Simulation summary

Within optB86b-vdW, 1T-NiTe₂ (space group P3̄m1, #164) is found to have a magnetic moment of 0.00 μB per formula unit.
α-NaNH₂ was studied in r²SCAN, where its magnetic moment equals 0.00 μB per formula unit.
P₂NH₂S₃ (space group P1, #1) was studied in r²SCAN+D4, where its magnetic moment equals 0.00 μB per formula unit.
Within r²SCAN+rVV10, half-Heusler ZnLiSb is found to have a magnetic moment of 0.00 μB per formula unit.